At the r²SCAN+rVV10 level, KGe₂N₃ in Cmc2₁, orthorhombic shows a volume of the unit cell of 311.0 Å³ and a number of formula units Z of 4.

At the SevenNet-l3i5 (machine-learned potential) level, Zn₃S₂Se in P3m1, trigonal shows a cell volume V of 256.5 Å³, a number of atoms in the cell of 12 and a volume per atom of 21.38 Å³.